DFT results

DFT-r2SCAN predicts that Au₂Pd₅Ni₂ (space group P1̄, no. 2) has a DOS at EF with SOC of 0.67 per eV per atom. DFT-r2SCAN predicts that Cu₄PdSb (space group F4̄3m, no. 216) has a DOS at EF with SOC of 0.37 per eV per atom. DFT-r2SCAN gives PtPd₂CuO₆ (space group Cmmm, no. 65) a DOS at EF with SOC of 0.13 per eV per atom. r2SCAN+rVV10 predicts that PuI₂ (space group P6₃mc, no. 186) has a DOS at EF with SOC of 0.55 per eV per atom. DFT-r2SCAN gives Au₄Pd₃Mn₂ (space group C2/m, no. 12) a DOS at EF with SOC of 0.29 per eV per atom. DFT-r2SCAN predicts that Pt₇Ni₅ (space group Cmmm, no. 65) has a DOS at EF with SOC of 1.06 per eV per atom and a cohesive energy including spin-orbit coupling of 4.98 eV per atom. DFT-r2SCAN gives IrCrTi₂ (space group Fm3̄m, no. 225) a DOS at EF with SOC of 0.66 per eV per atom and a cohesive energy including spin-orbit coupling of 5.37 eV per atom. DFT-r2SCAN gives In₂Pt₂Y (space group P3̄m1, no. 164) a DOS at EF with SOC of 0.27 per eV per atom. DFT-r2SCAN gives Ga₂Pt₃La (space group P6/mmm, no. 191) a DOS at EF with SOC of 0.31 per eV per atom. DFT-r2SCAN predicts that ZrSnTe (space group I4/mmm) has a DOS at EF with SOC of 0.47 per eV per atom. DFT-r2SCAN predicts that Sn₃GaPt₄Y₂ (space group P4̄m2, no. 115) has a DOS at EF with SOC of 0.46 per eV per atom. DFT-r2SCAN predicts that Pd₆ZrSb (space group P4/mmm, no. 123) has a DOS at EF with SOC of 0.49 per eV per atom. DFT-r2SCAN gives SnAlHf₄ (space group I422, no. 97) a DOS at EF with SOC of 0.55 per eV per atom. DFT-r2SCAN predicts that Sn₂Pd₂Ba (space group C2/m, no. 12) has a DOS at EF with SOC of 0.51 per eV per atom. DFT-r2SCAN predicts that GaInIrCa (space group C2/m, no. 12) has a DOS at EF with SOC of 0.48 per eV per atom. DFT-r2SCAN gives Sn₆Fe₆Y (space group Immm, no. 71) a DOS at EF with SOC of 0.38 per eV per atom.